{"formula": "C-type O3Sc2", "case": "Zr_{Sc}-V_{Sc} complex", "xc": "PBE0", "remark": "at or just beyond a band edge in HSE06", "charge-state transition level (2-/4-) referenced to the VBM [eV]": 6.19, "charge-state transition level (2-/4-) under the CBM [eV]": 0.26}
{"formula": "La3Na4O24SrTa2V6", "sg": "R32, rhombohedral", "case": "double counting: following, bands: r2scan, kelvin: 600", "xc": "r2SCAN+DMFT at 600 K", "DMFT magnetic-ion character of the band-edge states (lesser of the two edge values, 0 if there is no gap or a broad band defines it) [%]": 0.00}
{"formula": "Rh4Y3Zn", "sg": "P4/mmm, tetragonal", "xc": "r2SCAN meta-GGA", "avg. Bader vol. (Y) [Å^3]": 14.1, "avg. Bader vol. (Rh) [Å^3]": 22.6, "avg. Bader vol. (Zn) [Å^3]": 12.8}
{"formula": "O6ScY3", "sg": "R-3, rhombohedral", "case": "Er_{Y} defect, at the chemical potential limit most favorable to the defect", "xc": "r2SCAN with HSE06 band edges", "remark": "further charges may be stable", "formation energy (EF = Eg/2) [eV]": 0.09}
{"formula": "Br5Cs2FPb2", "sg": "Amm2, orthorhombic", "xc": "r2SCAN shifted to the HSE06 gap + spin-orbit coupling", "theoretical E_onset − Eg [eV]": 0.10, "energy at which direct absorption first reaches 10 per micrometre [eV]": 2.87, "α at 589 nm (direct transitions only) [per μm]": 2.6, "limiting efficiency of a 0.5-micrometre-thick solar cell based on the direct absorption spectrum [%]": 25.4}
{"formula": "CaCuPdSi2", "sg": "I-4m2, tetragonal", "xc": "r2SCAN meta-GGA", "ρλ along the worst axis [×10⁻¹⁶ Ω m²]": 12.7}
{"formula": "GeMnO5Sr", "sg": "P212121, orthorhombic", "xc": "r2SCAN+U", "formation energy per atom [eV/atom]": -2.33}
{"formula": "Cu6Y2Zn", "sg": "P-3m1, trigonal", "xc": "r2SCAN meta-GGA", "theoretical band gap [eV]": 0.00}
{"formula": "CoMnP2Sr", "sg": "I-4m2, tetragonal", "xc": "r2SCAN meta-GGA", "electric field gradient (EFG) Vzz at phosphorus nuclei [×10²¹ V/m²]": 1.75, "quadrupole asymmetry parameter for phosphorus": 0.38}
{"formula": "hafnon (HfO4Si)", "case": "N_{O}-Si_{Hf} complex", "xc": "HSE06 hybrid DFT", "remark": "N_O–Si_Hf(+5) may not be converged; N_O(+5) may not be converged; the host may rearrange around N_O(+5); the host may rearrange around Si_Hf(+2)", "binding energy Eb for Fermi energy at the valence band edge (energy cost of separating the pair) [eV]": 2.34}
{"formula": "Ba3Ti2MoO9", "sg": "P-3m1", "case": "neutral Ti vacancy, 30-atom cell", "xc": "r2SCAN meta-GGA", "average outward breathing displacement of the defect's nearest neighbours [Å]": 0.190, "displacement d_max of the most displaced host atom [Å]": 0.251}
{"formula": "Cu3RbS2", "sg": "C2/m, monoclinic", "case": "hole transport", "xc": "HSE06 + spin-orbit coupling", "Seebeck coefficient at 600 K and a carrier concentration of 1e+18 cm⁻³ [uV/K]": 667, "Seebeck coefficient at 600 K and a carrier concentration of 1e+19 cm⁻³ [uV/K]": 468, "Seebeck coefficient at 600 K and a carrier concentration of 1e+20 cm⁻³ [uV/K]": 270, "Seebeck coefficient at 600 K and a carrier concentration of 1e+21 cm⁻³ [uV/K]": 81}